We ran HSE06+SOC on electrons in BiInTe (#62) and found that its maximum PF/τ at 300 K is 7.5 ×10¹⁰ W/(m K² s), its maximum PF/τ at 600 K is 23 ×10¹⁰ W/(m K² s) and its maximum PF/τ at 900 K is 42 ×10¹⁰ W/(m K² s).
When SrIr₂In₅ (#71) is calculated with r2SCAN, the resistivity–mean free path product along the worst axis is 20.8 ×10⁻¹⁶ Ω m².
We ran r2SCAN on Rb₂TbNpO₆ (#225) and found that its density of states effective mass for electrons is 49 m_e, its effective conduction band density of states (300 K) is 8.5e+21 per cm³, its energy of the next conduction band above the lowest one is 0.78 eV, its mh is 2.6 m_e, its density-of-states mass md* for holes is 24 m_e and its effective density of states at the valence band edge at 300 K is 2.9e+21 per cm³.
When Sr3IrO5 (P-1) is calculated with r2SCAN (remark: the magnetic order is undecided), the maximum local magnetic moment is 0.59 μ_B, the spontaneous magnetization is 0.06 T, the modulus of the electron spin polarization P(EF) is 91 % and the min(E_non-FM) − EFM is 1 meV per magnetic atom.
When MgHgZn₃S₅ (#160) is calculated with PET-MAD-S 1.6 (machine-learned potential), the lowest Γ-point phonon frequency excluding acoustic modes (imaginary reported as negative) is 26.28 cm-1, the orientation-averaged phonon thermal conductivity at 300 K is 3.049 W/m·K, the lattice thermal conductivity perpendicular to the c axis at 300 K is 4.025 W/m·K, the c-axis lattice thermal conductivity at 300 K is 1.097 W/m·K and the orientation-averaged phonon thermal conductivity at 300 K for isotopically pure material is 3.178 W/m·K.
We ran r2SCAN+rVV10 on BaCeAuSe₂S (#63) and found that its net magnetization is 0.00 Bohr magnetons per atom.
We ran r2SCAN on ZrAuGa (F-43m) and found that its lowest Γ-point phonon frequency excluding acoustic modes (imaginary reported as negative) is 164.7 cm-1, its orientation-averaged phonon thermal conductivity at 300 K is 15.43 W/m·K and its orientation-averaged phonon thermal conductivity at 300 K for isotopically pure material is 15.63 W/m·K.
When Ce₄MoO₁₀ (#166) is calculated with r2SCAN+U, the average atomic basin volume of cerium from Bader analysis is 14.7 Å^3, the average atomic basin volume of molybdenum from Bader analysis is 11.2 Å^3 and the average atomic basin volume of oxygen from Bader analysis is 12.1 Å^3.